First-principles data

Co5Al8 (I-43m) by r2SCAN, with independent particles => Im(ñ) of the film at 248 nm 3.04, 248 nm refractive index (RI) of the film 2.67